{"formula": "intermetallic Ir2Sn3", "sg": "P63/mmc", "xc": "DFT-r2SCAN", "L* value": 74, "color coordinate a*": 3, "b* value": 0.00, "C*_ab": 3}
{"formula": "MnCO3 (manganous carbonate)", "sg": "Pnma", "xc": "r2SCAN+U shifted to the HSE06 gap", "index of refraction along a at a wavelength of 589 nm": 1.67, "refractive index at 589 nm for light polarized along b": 1.83, "refractive index at 589 nm for light polarized along c": 1.78, "expt.": "MnCO3 (rhodochrosite, R-3c): refractive index 1.816 (at 589 nm, in the basal plane), refractive index 1.6 (along c, natural mineral)"}
{"formula": "lanthanum iron oxide (LaFe3O6)", "sg": "C2", "case": "(21-1) surface plane", "xc": "DFT-r2SCAN", "remark": "perhaps lowered by a distortion", "surface energy per unit area [J m⁻²]": 0.88}
{"formula": "Tl2UO2S2", "sg": "C2/m", "xc": "r2SCAN+rVV10", "electron affinity of the monolayer [eV]": 3.98, "overall nucleus-to-nucleus thickness of the 2D sheet [Å]": 4.15, "bulk interlayer spacing [Å]": 6.55, "closest atomic contact between neighboring layers [Å]": 3.34}
{"formula": "Ca3AsN", "sg": "Pnma", "xc": "DFT-r2SCAN", "phonon contribution to the Helmholtz free energy (T = 50 K) [meV per atom]": 39, "phonon contribution to the Helmholtz free energy (T = 100 K) [meV per atom]": 36, "phonon contribution to the Helmholtz free energy (T = 200 K) [meV per atom]": 20, "phonon contribution to the Helmholtz free energy (T = 298 K) [meV per atom]": -6, "phonon contribution to the Helmholtz free energy (T = 600 K) [meV per atom]": -128, "phonon contribution to the Helmholtz free energy (T = 1000 K) [meV per atom]": -348}
{"formula": "intermetallic VFeCoGa", "sg": "F-43m", "case": "under biaxial strain of -0.8% in the (001) plane", "xc": "DFT-PBEsol", "lowest zone-centre optic mode frequency (negative when imaginary) [cm^-1]": 203.3}
{"formula": "ZrPt2S2Se4", "sg": "Cm", "case": "free-standing 2D crystal, number of layers: 2", "xc": "HSE06+D3", "theoretical band gap [eV]": 1.43}
{"formula": "ordered Mg0.5Hg0.5Sb", "sg": "P21/c", "xc": "DFT-r2SCAN", "net magnetic moment μ [μB per atom]": 0.00}